Calculated properties

[DFT (r2SCAN)] hafnium aluminum silicide (HfAlSi) (Fdd2): crystal density = 7.519 g/cm³, ⟨dNN⟩ = 2.721 Å, lattice parameter along the a axis = 5.163 Å, cell length b = 9.204 Å, c = 8.683 Å, avg. NN distance at the Hf site (10 neighbors) = 2.862 Å